Simulation summary

## HfLu [P-6m2, no. 187]
MACE-MPA-0 (machine-learned potential) results
unit cell volume: 50.40 Å³
number of atoms in the cell: 2
volume per atom: 25.20 Å³

## Se2MoO9 [Cmmm, no. 65]
PET-OMat-S (machine-learned potential) results
unit cell volume: 322.6 Å³
number of atoms in the cell: 24

## RbNaAg2Te2 [P-3m1, no. 164]
B1WC results
unit cell volume: 172.4 Å³
number of formula units Z: 1

## CoMn [P-3m1, no. 164]
PBEsol results
unit cell volume (Z = 6): 129.9 Å³